Calculated properties

According to hybrid DFT (HSE06), the (001) surface of monoclinic Re3S4Br (P21/c, #14) (S-terminated, with ReS2 beneath, from the bulk band edges) has a conduction band minimum below the vacuum level of 3.99 eV. According to DFT (LDA), the (11-20) surface of Ga2AlBAs4 (R3m) (5.8 Å film) has a conduction band minimum below the vacuum level of 4.58 eV. According to hybrid DFT (HSE06), the (11$\bar{1}$) face of ordered CuGaSe$_{1.5}$S$_{0.5}$ (C2) (terminated by CuGaSeS over Cu, from the bulk band edges) has a conduction band minimum below the vacuum level of 4.16 eV. According to hybrid DFT (HSE06), the (110) face of ordered CuIn$_{0.5}$Ga$_{0.5}$S$_2$ (I$\bar{4}$) (terminated by S over CuGa, from the bulk band edges) has a conduction band minimum below the vacuum level of 4.31 eV.